{"formula": "IrFe₂Li₃As₃", "sg": "Pmmn", "xc": "r2SCAN", "net spin moment [μB per atom]": 0.0}
{"formula": "BiScIrO6", "sg": "P2", "xc": "r²SCAN+rVV10", "net spin moment [μB per atom]": 0.0}
{"formula": "Al₂FeTi₄O", "sg": "P-3m1", "xc": "r2SCAN", "net spin moment [μB per atom]": 0.1}
{"formula": "Cu3Ni(OH)6Cl2", "sg": "R-3m", "xc": "r²SCAN+U", "net spin moment [μB per atom]": 0.0}
{"formula": "InZn₂AgSe₄", "sg": "I-42m", "xc": "r2SCAN", "net spin moment [μB per atom]": 0.0}
{"formula": "CoZrF6", "sg": "R-3m", "xc": "r²SCAN+U", "net spin moment [μB per atom]": 0.0}
{"formula": "Rh₂SrBa₃O₈", "sg": "P-3m1", "xc": "MS-PBEl", "net spin moment [μB per atom]": 0.1}
{"formula": "IrMn₂Cr", "sg": "Fm-3m", "xc": "MS-PBEl", "remark": "doubtful", "net spin moment [μB per atom]": 1.3}